Calculated properties

Formula & Space group & Case & Method & Remark & Result \\
\hline
ZrN (100)/hexagonal GaN (101̄0) contact & - & - & r²SCAN+rVV10 with HSE06 band edges & this method failed a lab check: a barrier's change between two metals on one substrate & electron barrier 1.38 eV; hole barrier 1.82 eV \\
cubic Al1 As4 In3 & P4̄3m, cubic & As-on-In antisite & r²SCAN+rVV10 with HSE06 band edges & - & emission width at 300 K (electron capture at charge +2) 0.23 eV \\
anatase TiO₂ & I4₁/amd, tetragonal & complex formed by a missing O atom and Ti-site Nb & HSE06 & - & net spin moment (charge +3) 0 μB \\
Ba2ZrTiS6 & R-3m & - & r²SCAN with spin–orbit coupling & The undoped crystal's own electrons and holes change the coefficient by 10 μV/K or more up to 10¹⁸ per cm³ at 300 K, up to 10¹⁹ at 600 K and up to 10²⁰ at 900 K, and the second set's often at heavier doping and lower temperature too. Those values, of which some even have their sign reversed, hang on the gap, and on giving electrons and holes the same relaxation time. r2SCAN usually makes a gap too narrow. HSE06 gives these bands a gap of 0.64 eV & undoped Seebeck coefficient (a, 300 K) -74 μV/K; undoped Seebeck coefficient (a, 600 K) -24 μV/K; undoped Seebeck coefficient (c, 300 K) -280 μV/K; undoped Seebeck coefficient (c, 600 K) -195 μV/K; undoped Seebeck coefficient (c, 900 K) -150 μV/K \\